Simulation summary

compound, space group, method, result
Ni2(SO4)3 (nickelic sulfate), R-3, r2SCAN+U, effective mass of holes in the a–b plane 9.4 m0; hole mass parallel to the c-axis 5.7 m0
Ca7Cu17O24, Pm, r2SCAN, hole effective mass along the b axis 0.42 m0; hole eff. mass (5° from ab-plane normal) 13 m0; hole effective mass at 5° from the a axis 38 m0
TlCdSeCl, P3m1, r2SCAN+rVV10, effective mass of holes in the a–b plane 1.5 m0; hole mass parallel to the c-axis 0.49 m0
CH3N2ORb, Pbca, r2SCAN+rVV10, hole effective mass along the b axis 3.8 m0; hole effective mass along the a axis 26 m0